Simulation summary

1. Y3ScO6 [R-3, #148]: r2SCAN hole self-trapping energy 0.48 eV, depth of the self-trapped hole's level 1.46 eV